Computed values

Compound, Space group, System, Functional, Result
TiFeNi6, P4/mmm, "double counting: fixed, kelvin: 600", "r2SCAN+DMFT at 600 K with a fixed double counting, paramagnetic", DMFT gap in the paramagnetic phase 0.0 eV; largest long-lived local moment along one axis in paramagnetic DMFT 2.63 μB; largest unscreened (instantaneous) local moment along one axis within DMFT 2.83 μB
Na2HgPdF8, P2/m, -, DFT-r2SCAN, calculated Eg 2.21 eV
Na3GeTaSi3O12, Ia-3, -, DFT-r2SCAN, ρ 4.70 g/cc; energy relative to the most stable decomposition products 17 meV per atom; cohesive energy per atom 5.83 eV/atom
K3La2USe6, C2/m, -, r2SCAN+rVV10, max. atomic-sphere spin moment ms 2.68 μB
Pd4AgTe, P21/m, -, DFT-r2SCAN, N(EF) 0.46 per eV per atom
RbTaN2, I-42d, -, DFT-r2SCAN, VB1–VB2 splitting 0.00 eV
KFeIrP2, I-4m2, -, DFT-r2SCAN, Fe-projected spin moment magnitude from a calculation with spin-orbit coupling 2.20 μB
SrMgRh, P-62m, -, DFT-r2SCAN, "ħω_p (intraband, unscreened) 2.58 eV; minimum unscreened ħω_p over polarizations 2.48 eV; energy of the lowest plasmon mode 7.40 eV; plasmonic FOM (−Re ε/Im ε) at 633 nm 0.31; solar energy absorption of an opaque layer 40 %; daylight transmittance of a 10 nm film 31 %"
Co2Ni, I41/amd, -, DFT-r2SCAN, N(EF) 0.74 per eV per atom
Ti4Ru5Si, P4/mmm, -, DFT-r2SCAN, atomic volume 14.0 Å3/atom
V3N, P6322, same cell size and shape as W3N, DFT-PBEsol, lowest Γ-point phonon frequency excluding acoustic modes (imaginary reported as negative) 114.1 1/cm
Gd2ZrO5, Cmcm, -, DFT-r2SCAN, linear thermal expansion coefficient αa at 300 K 5.6 10⁻⁶/K; axial thermal expansivity (1/b)(db/dT) at 300 K 2.1 10⁻⁶/K; linear thermal expansion coefficient along the c axis at 300 K 5.1 10⁻⁶/K